crystal  space group  theory  result
SrZnO2  P3121  HSE06  cell volume V (Z = 3) 183.0 Å³
Y6Mn3Ni7Ga2  C2/m  r²SCAN  volume of the unit cell 602.3 Å³; number of atoms in the cell 36
NaBiS2  Pm  PET-OMAD-S (machine-learned potential)  cell volume V 187.8 Å³; number of formula units Z 2
MgBePbGeP4  I-4  r²SCAN  unit cell volume 343.1 Å³; number of atoms in the cell 16; volume per atom 21.45 Å³